First-principles data

Q: What does r²SCAN give for K2Ca(SO4)2 (R-3m)?
A: The formation energy is -2.20 eV/atom.

Task: estimate the r2SCAN+U ΔSCF, scaled to measurement result for CaBeF4 (I41/a).
Answer: estimated energy of Eu²⁺'s lowest 4f-5d absorption 3.30 eV